{"formula": "Ni6Pd2Sn3Sb", "sg": "Pmm2", "case": "+0.5% uniaxial strain along [001]", "xc": "DFT-r2SCAN", "maximum distance from Sb to its first-shell neighbors [Å]": 2.927, "average lateral strain [%]": -0.171}